Simulation summary

PBE+D3(BJ) predicts that WZrS4 (space group #164) has a conventional cell volume of 232.5 Å³ and a number of formula units Z of 2.
rev-vdW-DF2 gives CuSnS3 (space group P21/m) a conventional cell volume of 224.5 Å³, a number of atoms in the cell of 10 and a volume per atom of 22.45 Å³.
DFT-r2SCAN predicts that YCoNi (space group #187) has a conventional cell volume (3 atoms) of 51.54 Å³.
PET-OMat-S (machine-learned potential) gives SrLi2SiTe4 (space group #23) a conventional cell volume (16 atoms) of 489.5 Å³ and a volume per atom of 30.60 Å³.
DFT-PBEsol gives In3Ga5Sb5As3 (space group #25) a conventional cell volume of 455.3 Å³ and a number of atoms in the cell of 16.
DFT-r2SCAN gives CsSrSbO3 (space group P3) a conventional cell volume of 267.5 Å³ and a number of formula units Z of 2.
DFT-PBEsol gives SrPd2P4 (space group I4/mmm) a conventional cell volume of 265.5 Å³, a number of atoms in the cell of 14 and a volume per atom of 18.97 Å³.
r²SCAN+rVV10 predicts that Cu2Al2TeS3 (space group #5) has a conventional cell volume of 322.2 Å³ and a number of formula units Z of 2.
PET-OMAD-S (machine-learned potential) predicts that SnGe2 (space group #164) has a conventional cell volume of 159.8 Å³, a number of formula units Z of 2 and a volume per atom of 26.64 Å³.
HSE12s predicts that HfZrTi2Nb2N6 (space group #38) has a conventional cell volume of 253.9 Å³ and a number of atoms in the cell of 24.
DFT (LDA) predicts that Y4PSb3 (space group #65) has a conventional cell volume of 417.3 Å³, a number of formula units Z of 2 and a volume per atom of 26.08 Å³.
PET-MAD-S 1.6 (machine-learned potential) predicts that rock-salt LaN (space group Fm-3m) has a conventional cell volume of 143.4 Å³ and a number of formula units Z of 4.